Computed values

Task: estimate the SCAN+rVV10 result for orthorhombic PtTeSe [Pmn2_1].
Answer: V/N 22.6 Å³ per atom

Q: What does r2SCAN give for the (110) surface of monoclinic KAu(SO4)2 [C2/c] (K termination above 2 O, from the bulk band edges)?
A: The surface electron affinity (EA) is 4.41 eV.